First-principles data

At the r2SCAN+rVV10 with HSE06 band edges level, a fluorine-on-bismuth antisite defect in BaMgBiF (P4/nmm, tetragonal) (remark: further charges may be stable) shows a charge-state transition level (+2/+1) under the CBM of 1.16 eV, a charge-state transition level (+1/0) referenced to the VBM of 0.74 eV and a charge-state transition level (+1/0) under the CBM of 0.76 eV.
According to r2SCAN with HSE06 band edges, the silicon self-interstitial in BaSiN2 (Cmce, orthorhombic) (remark: further charges may be stable) has a charge-state transition level (+4/+3) under the CBM of 3.64 eV, a charge-state transition level (+3/+2) referenced to the VBM of 0.95 eV, a charge-state transition level (+3/+2) under the CBM of 3.17 eV, a charge-state transition level (+2/+1) referenced to the VBM of 1.40 eV and a charge-state transition level (+2/+1) under the CBM of 2.73 eV.
According to r2SCAN with HSE06 band edges, the oxygen self-interstitial in perovskite LaTmO3 (remark: 4f levels left out) has a charge-state transition level (+2/+1) under the CBM of 6.33 eV, a charge-state transition level (+1/0) referenced to the VBM of 0.75 eV, a charge-state transition level (+1/0) under the CBM of 5.70 eV, a charge-state transition level (0/-2) referenced to the VBM of 2.17 eV and a charge-state transition level (0/-2) under the CBM of 4.28 eV.
At the r2SCAN with HSE06 band edges level, a vanadium vacancy defect in monoclinic LaVO4 shows a charge-state transition level (+2/+1) under the CBM of 2.98 eV, a charge-state transition level (+1/0) under the CBM of 2.83 eV, a charge-state transition level (0/-2) referenced to the VBM of 2.79 eV and a charge-state transition level (0/-2) under the CBM of 2.37 eV.
At the r2SCAN with HSE06 band edges level, an antimony-on-nitrogen antisite defect in wurtzite-derived Mg2SbN3 (site 8b at 0.16 0.17 0.39) (remark: further charges may be stable) shows a charge-state transition level (+1/0) under the CBM of 1.14 eV.